Compound & Symmetry & Functional & Valence-band spin splitting [meV] & k-linear spin-splitting coefficient of the valence band [eV Å] & CB spin splitting [meV] & SOC-induced spin-splitting parameter α (conduction band) [eV Å] \\
\hline
Ba2YNbO6 & C2/m & r²SCAN with spin–orbit coupling & 0.00 & 0.00 & 0.00 & 0.00 \\
KNaYCl5 & C2/c & r²SCAN with spin–orbit coupling & 0.00 & 0.00 & 0.00 & 0.00 \\